DFT results

With r2SCAN, against HSE06's band edges, we obtain for a palladium dopant on a hafnium site (PdHf) in m-HfO2 an acceptor ionization energy of 2.39 eV and a depth ΔE of the deepest defect level from the closer of Ec and Ev of 2.55 eV.